r²SCAN gives Y<sub>5</sub>Rh<sub>2</sub>Sn (I4/mcm) a volume of the unit cell (Z = 4) of 812.2 Å³. revPBE predicts that MgO (Fm-3m) has a volume of the unit cell (8 atoms) of 78.74 Å³ and a volume per atom of 9.842 Å³. r²SCAN+rVV10 gives Y<sub>5</sub>Se<sub>7</sub> (C2/m) a cell volume V of 616.8 Å³, a number of formula units Z of 2 and a volume per atom of 25.70 Å³. r²SCAN gives cadmium carbodiimide (I-42d) a unit cell volume (32 atoms) of 534.7 Å³ and a volume per atom of 16.71 Å³. PBEsol gives PbHg<sub>3</sub>S<sub>3</sub>Te (R3m) a unit-cell volume (hexagonal axes) of 701.6 Å³ and a number of atoms in the cell of 24. r²SCAN+rVV10 gives K<sub>3</sub>ScNp<sub>2</sub>Te<sub>6</sub> (C2/m) a unit cell volume of 845.8 Å³, a number of formula units Z of 2 and a volume per atom of 35.24 Å³. MACE-MPA-0 (machine-learned potential) gives Zr4Au4AlGa3 (P-43m) a unit-cell volume of 252.5 Å³ and a number of formula units Z of 1. r²SCAN gives SrBiO<sub>3</sub> (R3) a unit cell volume (hexagonal axes, Z = 6) of 493.2 Å³. r²SCAN gives Ac<sub>4</sub>O<sub>2</sub>Se<sub>3</sub>F<sub>2</sub> (P-3m1) a unit cell volume (11 atoms) of 256.0 Å³. vdW-DF predicts that wurtzite ZnS (P63mc) has a cell volume of 86.90 Å³ and a number of formula units Z of 2. r²SCAN predicts that TiAl<sub>2</sub> (P4/nmm) has a unit cell volume (Z = 4) of 188.8 Å³. PBEsol gives w-boron nitride (P6<sub>3</sub>mc) a unit cell volume (Z = 2) of 23.53 Å³ and a volume per atom of 5.883 Å³. r²SCAN predicts that Zn<sub>3</sub>MoO<sub>5</sub> (P3) has a cell volume (Z = 8) of 849.6 Å³. r²SCAN predicts that epsilon1-tricopper germanide has a unit cell volume of 98.96 Å³ and a number of atoms in the cell of 8. PBEsol gives half-Heusler LiAlGe a unit cell volume (Z = 4) of 210.9 Å³ and a volume per atom of 17.58 Å³. r²SCAN+U predicts that CuNi<sub>2</sub>PtO<sub>5</sub> (Imma) has a unit cell volume (144 atoms) of 1515 Å³. AM05 gives ScPdGe (P-62m) a cell volume of 150.5 Å³ and a number of atoms in the cell of 9. r²SCAN predicts that La<sub>3</sub>Ge<sub>2</sub>Br<sub>3</sub> (C2/m) has a cell volume of 970.2 Å³ and a number of atoms in the cell of 32. PBEsol gives HfNi<sub>4</sub>Ga (Cmmm) a unit cell volume of 152.9 Å³ and a number of atoms in the cell of 12. HSE12s gives CePtSi (I4<sub>1</sub>md) a unit cell volume of 239.7 Å³ and a number of atoms in the cell of 12. AM05 predicts that Li<sub>2</sub>Ga<sub>5</sub> (P4/mbm) has a unit cell volume of 230.0 Å³, a number of formula units Z of 2 and a volume per atom of 16.43 Å³. PBEsol predicts that CaMg<sub>5</sub>As<sub>4</sub> (P-3m1) has a unit cell volume of 219.4 Å³ and a number of atoms in the cell of 10. HSE06+D3 predicts that ordered KTe<sub>0.5</sub>Se<sub>0.5</sub> (P31m) has a unit cell volume (12 atoms) of 425.5 Å³. SevenNet-l3i5 (machine-learned potential) gives Y2O2Se (P-3m1) a cell volume (5 atoms) of 88.35 Å³. LDA predicts that CuPSe (Pmn2<sub>1</sub>) has a unit cell volume (Z = 2) of 100.9 Å³. HSE06 predicts that AgAlSeS (Cc) has a unit cell volume of 368.5 Å³ and a number of formula units Z of 4. AM05 predicts that Mg2Zn3S4Se (I-4m2) has a conventional cell volume of 434.5 Å³ and a number of formula units Z of 2. r²SCAN+rVV10 predicts that Sb<sub>3</sub>AsSeS<sub>2</sub> (Cm) (remark: doubtful: two programs disagree under rev-vdW-DF2) has a volume of the unit cell of 395.7 Å³, a number of formula units Z of 2 and a volume per atom of 28.26 Å³. MACE-MPA-0 (machine-learned potential) predicts that Hf2O (P-3m1) has a conventional cell volume (Z = 1) of 46.59 Å³ and a volume per atom of 15.53 Å³. PET-OMat-S (machine-learned potential) gives Al<sub>3</sub>GaP<sub>3</sub>As (Cm) a unit cell volume of 344.2 Å³ and a number of formula units Z of 2. HSE06 predicts that InPS<sub>2</sub>Se<sub>2</sub> (P1) has a cell volume (6 atoms) of 164.0 Å³. PBEsol predicts that LaNd<sub>2</sub>SnO (P4/mmm) has a unit cell volume (Z = 1) of 118.2 Å³ and a volume per atom of 23.64 Å³.